Calculated properties

According to DFT (r2SCAN), SrAu2Sn2 in I4/mmm has an energy above hull of 40 meV/atom, a cohesive energy of 3.58 eV/atom, a states at Fermi level of 0.33 per eV per atom, an unenhanced Sommerfeld coefficient of 3.90 mJ/(mol K²), a density of 9.33 g/cm³ and a formation energy with spin-orbit coupling of -0.548 eV/atom.